Calculated properties

Within r2SCAN, V2AuGa (space group P4/mmm) is found to have a σ_abs/V for a small spherical nanoparticle in water at λ = 400–700 nm of 10 μm²/μm³ and a σ_abs/V for a small spherical nanoparticle in water at λ = 700–1350 nm of 6.2 μm²/μm³.
Within r2SCAN, Nb6NiSn2 (space group P-62m) is found to have a σ_abs/V for a small spherical nanoparticle in water at λ = 400–700 nm of 12 μm²/μm³ and a σ_abs/V for a small spherical nanoparticle in water at λ = 700–1350 nm of 3.9 μm²/μm³.
Within r2SCAN, Ti2Nb3Al4 (space group C2/m) is found to have a σ_abs/V for a small spherical nanoparticle in water at λ = 400–700 nm of 13 μm²/μm³ and a σ_abs/V for a small spherical nanoparticle in water at λ = 700–1350 nm of 4.3 μm²/μm³.
Ta2RhTe6 (space group C2/m) was studied in r2SCAN+rVV10, where its σ_abs/V for a small spherical nanoparticle in water at λ = 400–700 nm equals 15 μm²/μm³ and its σ_abs/V for a small spherical nanoparticle in water at λ = 700–1350 nm equals 8.5 μm²/μm³.
Within r2SCAN, orthorhombic dimolybdenum carbide is found to have a σ_abs/V for a small spherical nanoparticle in water at λ = 400–700 nm of 11 μm²/μm³ and a σ_abs/V for a small spherical nanoparticle in water at λ = 700–1350 nm of 4.1 μm²/μm³.
Within r2SCAN, Mn2WGa (space group Fm-3m) is found to have a σ_abs/V for a small spherical nanoparticle in water at λ = 400–700 nm of 9.2 μm²/μm³ and a σ_abs/V for a small spherical nanoparticle in water at λ = 700–1350 nm of 4.6 μm²/μm³.
Within r2SCAN, La2ScP3 (space group P-3m1) is found to have a σ_abs/V for a small spherical nanoparticle in water at λ = 400–700 nm of 11 μm²/μm³ and a σ_abs/V for a small spherical nanoparticle in water at λ = 700–1350 nm of 4.5 μm²/μm³.
Within r2SCAN, LaPtGa2Ge (space group I4mm) is found to have a σ_abs/V for a small spherical nanoparticle in water at λ = 400–700 nm of 14 μm²/μm³ and a σ_abs/V for a small spherical nanoparticle in water at λ = 700–1350 nm of 5.1 μm²/μm³.
MoNi4Cu2 (space group Cmmm) was studied in r2SCAN, where its σ_abs/V for a small spherical nanoparticle in water at λ = 400–700 nm equals 12 μm²/μm³ and its σ_abs/V for a small spherical nanoparticle in water at λ = 700–1350 nm equals 3.4 μm²/μm³.
Within r2SCAN, Au2AsP2 (space group C2/m) is found to have a σ_abs/V for a small spherical nanoparticle in water at λ = 400–700 nm of 9.3 μm²/μm³ and a σ_abs/V for a small spherical nanoparticle in water at λ = 700–1350 nm of 1.9 μm²/μm³.
Pd16Se7 (space group I-43m) was studied in r2SCAN, where its σ_abs/V for a small spherical nanoparticle in water at λ = 400–700 nm equals 19 μm²/μm³ and its σ_abs/V for a small spherical nanoparticle in water at λ = 700–1350 nm equals 5.4 μm²/μm³.
SrZn4Ga2 (space group Cmmm) was studied in r2SCAN, where its σ_abs/V for a small spherical nanoparticle in water at λ = 400–700 nm equals 10 μm²/μm³ and its σ_abs/V for a small spherical nanoparticle in water at λ = 700–1350 nm equals 5.7 μm²/μm³.